Formula  Space group  Functional  Remark  Energy of mixing from Cd3SSe2 and Hg3SSe2 in the Cc structure [meV/atom]
CdHg5S2Se4  P1, triclinic  HSE06  doubtful: it includes the strain energy of another functional's geometry  0.004